Calculated properties

## Zr₂NiRuSb₂ (I4̄2d)
r²SCAN results
elastic constant (C11): 249 GPa
elastic constant (C12): 88.8 GPa
elastic constant (C13): 88.8 GPa
elastic constant (C33): 247 GPa
elastic constant (C44): 69.6 GPa
elastic constant (C66): 69.0 GPa

## LiH₂C₅O₄ (P1̄)
r²SCAN results
elastic constant (C11): 33.9 GPa
elastic constant (C12): 16.1 GPa
elastic constant (C13): 13.4 GPa
elastic constant (C22): 52.2 GPa
elastic constant (C23): 23.0 GPa
elastic constant (C33): 35.6 GPa